DFT results

crystal; space group; case; method; remark; result
AgCu2Se4Ta; No. 111; -; r2SCAN+rVV10; -; "square root of the per-axis mean-square displacement (MSD) of Ag at 0 K 0.050 Å; square root of the per-axis mean-square displacement (MSD) of Cu at 0 K 0.050 Å; square root of the per-axis mean-square displacement (MSD) of Ta at 0 K 0.031 Å; square root of the per-axis mean-square displacement (MSD) of Se at 0 K 0.043 Å"
CaCu2GeS4; No. 121; -; RS-DDH; -; "calculated minimum direct band gap 2.514 eV; median ħω of optical transitions 6.488 eV"
Al4InP5; No. 44; applied [100]–[001] shear of +6.75%; HSE06; -; calculated bandgap energy 1.86 eV
CNaO3Tl; No. 12; -; r²SCAN; -; calculated minimum direct band gap with spin-orbit coupling 2.47 eV
C2InSiZr4; No. 187; -; r²SCAN; -; heat of formation -0.83 eV per atom
Mg7Sr3Zn4; No. 12; -; r²SCAN; -; density of states at the Fermi level 0.57 per eV per atom
H4Na3Rh; No. 63; -; HSE06; -; "calculated direct gap E_g^dir 1.55 eV; calculated electronic band gap E_g with SOC included 1.47 eV"
CaMn2SbO4; C2/c; -; r2SCAN+U; -; size of the spin moment per manganese atom with spin-orbit interaction included 4.11 μ_B
B2NbRh5Sc2; No. 127; -; r²SCAN; -; average volume per atom 13.7 Å³/atom
O24P6SnV5; No. 1; -; r2SCAN+U; -; "n(Sn 5s) per atom summed over filled states 0.6; centroid of the occupied Sn 5s PDOS (E_F = 0) -10.43 eV; n(Sn 5p) per atom summed over filled states 0.9; centroid of the occupied Sn 5p PDOS (E_F = 0) -7.89 eV; n(V 3d) per atom summed over filled states 3.1; centroid of the occupied V 3d PDOS (E_F = 0) -2.25 eV"
Ba3La4O9; No. 146; -; r²SCAN; -; static dielectric constant ε_0 29.1
Ni2S2Sc7; No. 44; -; r²SCAN; -; "electric field gradient (EFG) V_zz at nickel nuclei 5.31 ×10²¹ V/m²; electric field gradient asymmetry η at the nickel nucleus 0.70; size of the Ni NMR quadrupolar coupling C_Q 20.8 MHz; highest zero-field quadrupole resonance frequency of the Ni nuclei 11.2 MHz"
Ni12SbSn3; No. 123; -; r²SCAN; -; average volume per atom 12.5 Å³/atom
BaMgO2; No. 129; La_Ba defect; DD-RSH-CAM; -; "(1+/0) level relative to the valence band maximum 5.65 eV; (1+/0) level's depth below the conduction band minimum 0.02 eV"
SrCaCu2F8; I-4; at 300 K; r²SCAN; -; "median free path of the heat carriers 13 nm; κ-weighted median phonon speed 2.4 km s⁻¹; median τ_ph (heat carriers) 4.0 ps"
TlSe-type STl; -; p-type conduction; r2SCAN+SOC; The undoped crystal's own electrons and holes change the coefficient by 10 μV/K or more up to 10¹⁸ per cm³ at 600 K and up to 10¹⁹ at 900 K, and the second set's often at heavier doping and lower temperature too. Those values, of which some even have their sign reversed, hang on the gap, and on giving electrons and holes the same relaxation time. r2SCAN usually makes a gap too narrow. HSE06 gives these bands a gap of 1.04 eV; "S (600 K, doping 1e+18 cm⁻³) 471 uV/K; S (600 K, doping 1e+19 cm⁻³) 313 uV/K; S (600 K, doping 1e+20 cm⁻³) 135 uV/K"